DFT results

B2 IrSc [Pm-3m], electron transport by HSE06+SOC => (PF/τ)_max (300 K) 3.0 ×10¹⁰ W/(m K² s), (PF/τ)_max (600 K) 23 ×10¹⁰ W/(m K² s), (PF/τ)_max (900 K) 58 ×10¹⁰ W/(m K² s)
C2CuGaTi4 [P-6m2] by r2SCAN => volume 13.3 A^3/atom